DFT results

When Ba3Sb2P4 [P21] is calculated with r2SCAN meta-GGA, the unit cell volume (18 atoms) is 576.4 Å³.